Simulation summary

Within r²SCAN, orthorhombic Al<sub>5</sub>Pd<sub>2</sub>Sr [Immm] is found to have a volume of the unit cell (Z = 2) of 301.8 Å³.
Within PET-OMat-S (machine-learned potential), orthorhombic Ga<sub>4</sub>N<sub>3</sub>P [Amm2] is found to have a unit-cell volume of 222.1 Å³ and a number of formula units Z of 2.